Simulation summary

Formula, Space group, Functional, Result
K2PdSe2, Immm, DFT (PBE), unit cell volume 280.6 Å³; number of formula units Z 2
Ti₂MoN₄, Cmcm, DFT (r2SCAN), unit cell volume (28 atoms) 276.9 Å³
C18H10Cl2O2S2, P-1, r2SCAN+D3(BJ), unit cell volume (Z = 1) 373.2 Å³
Ba₂SrY₃Ag₃Sn₃, Imm2, SevenNet-0 (machine-learned potential), cell volume 725.5 Å³; number of atoms in the cell 24
AlSb, Cmcm, PET-OMat-S (machine-learned potential), unit cell volume 197.4 Å³; number of formula units Z 4
Ga3AlN4, Cm, GFN1-xTB (tight binding), unit-cell volume 204.8 Å³; number of formula units Z 2
MgBeTe₂, I-42d, hybrid DFT (HSE06), unit cell volume (16 atoms) 440.6 Å³
c-TiS₂, -, rSCAN, unit cell volume (48 atoms) 938.7 Å³
WAs₂, P6₄22, DFT (LDA), volume of the conventional unit cell 141.9 Å³; number of atoms in the cell 9
Hg₃ZnSe₂STe, Cm, DFT (r2SCAN), conventional cell volume 451.2 Å³; number of formula units Z 2
SnPbGe6Se6Te2, Pm, DFT (PBEsol), volume of the unit cell (16 atoms) 387.4 Å³
baddeleyite-type TiO₂, -, DFT (PBEsol), cell volume V (Z = 4) 115.0 Å³
C₁₀H₈N₂OS₂, P-1, r2SCAN+rVV10, unit cell volume 482.1 Å³; number of atoms in the cell 46
CdZn4Te4S, I-4, r2SCAN+rVV10, unit cell volume 543.8 Å³; number of formula units Z 2
InAlO3, P63/mmc, DFT (PBEsol), conventional cell volume 109.3 Å³; number of atoms in the cell 10
Hf₂BiSb₅, Cm, PET-OMat-S (machine-learned potential), volume of the conventional unit cell (16 atoms) 413.6 Å³; volume per atom 25.85 Å³